r2SCAN run on cubic ScMgIr2 (Fm-3m, #225) finished: wavelength (dip in reflectance) = 540 nm, reflectance (dip in reflectance) = 45 %
r2SCAN run on orthorhombic Y5MgZn6 (Immm, #71) finished: wavelength (dip in reflectance) = 720 nm, reflectance (dip in reflectance) = 48 %
r2SCAN run on rhombohedral Sr2Mg3Cd (R-3m, #166) finished: wavelength (dip in reflectance) = 390 nm, reflectance (dip in reflectance) = 46 %
r2SCAN run on cubic Co2ZrIn (Fm-3m, #225) finished: wavelength (dip in reflectance) = 630 nm, reflectance (dip in reflectance) = 45 %